First-principles data

Q: What does r2SCAN give for CsLi2(OH)3 (P21/m) (remark: without LO-TO splitting)?
A: The highest Γ-point phonon frequency is 3822 cm⁻¹.

Task: estimate the r2SCAN+rVV10 result for Sc₂BaSb₂O (P4/mmm).
Answer: average atomic basin volume of barium from Bader analysis 28.4 Å³, average atomic basin volume of scandium from Bader analysis 11.0 Å³, average atomic basin volume of antimony from Bader analysis 41.5 Å³ and average atomic basin volume of oxygen from Bader analysis 15.3 Å³